compound & symmetry & theory & result \\
\hline
Sn6SSe3Te2 & C2/m & PET-MAD-S 1.6 (machine-learned potential) & unit cell volume (Z = 2) 688.7 Å³ \\
wurtzite ZnTe & P63mc & PW91 & unit cell volume 117.0 Å³; number of formula units Z 2 \\
Au2CuGa & Fm-3m & r²SCAN & unit cell volume 246.1 Å³; number of formula units Z 4; volume per atom 15.38 Å³ \\
La2NiPdN & P4/mmm & r²SCAN & unit cell volume 98.90 Å³; number of atoms in the cell 5; volume per atom 19.78 Å³ \\
RhTi4Te10 & C2/m & r2SCAN+rVV10 & unit cell volume 815.1 Å³; number of formula units Z 2 \\
RuO2 & P42/mnm & GGA-PBE & unit cell volume 63.84 Å³; number of formula units Z 2; volume per atom 10.64 Å³ \\
C9H7As3 & P-1 & r2SCAN+D3(BJ) & unit cell volume (38 atoms) 523.8 Å³ \\
InBAlAs3 & Imm2 & GGA-PBE & unit cell volume (12 atoms) 263.9 Å³; volume per atom 22.00 Å³ \\
Ru2PtNiAl4 & P4/mmm & GGA-PBEsol & unit cell volume 104.6 Å³; number of formula units Z 1 \\
HfZr4Cu & P4/mmm & PET-MAD-S 1.6 (machine-learned potential) & unit cell volume 127.0 Å³; number of atoms in the cell 6 \\
Ti3NbN4 & P4/mmm & revPBE & unit cell volume (8 atoms) 80.78 Å³ \\
cubic K2LiAlF6 & - & SevenNet-0 (machine-learned potential) & unit cell volume (40 atoms) 507.9 Å³ \\
InSb4Te7 & P-3m1 & r2SCAN+rVV10 & unit cell volume (12 atoms) 386.2 Å³ \\
SmMgSb & I4/mmm & r²SCAN & unit cell volume (Z = 4) 311.2 Å³; volume per atom 25.93 Å³ \\
Ru6Ag6CuNi3 & Fmm2 & PET-OMat-S (machine-learned potential) & unit cell volume (64 atoms) 930.5 Å³ \\
TiNi4Zn2Ge & Immm & r2SCAN+rVV10 & unit cell volume (32 atoms) 384.7 Å³; volume per atom 12.02 Å³ \\
Sc3Ga4Si2 & P-62m & DFT-LDA & unit cell volume 148.7 Å³; number of atoms in the cell 9 \\
Sb3Se4 & R-3m & r2SCAN+D3(BJ) & unit cell volume (hexagonal axes) 566.0 Å³; number of atoms in the cell 21 \\
CuGaGeS4 & I-4 & HSEsol & unit cell volume (Z = 2) 279.7 Å³ \\
Zn2GaAl3O8 & Cm & GGA-PBE & unit cell volume 287.8 Å³; number of formula units Z 2; volume per atom 10.28 Å³ \\
CuGaGe2P4 & I-42m & r²SCAN & unit cell volume (Z = 2) 309.6 Å³ \\
SnSiC2 & P-4m2 & GGA-PBE & unit cell volume 52.70 Å³; number of formula units Z 1 \\
RbSiF5 & P21/c & r2SCAN+rVV10 & unit cell volume (28 atoms) 381.4 Å³; volume per atom 13.62 Å³ \\
LaLu2YO6 & Pm & DFT-LDA & unit cell volume 130.9 Å³; number of formula units Z 1; volume per atom 13.09 Å³ \\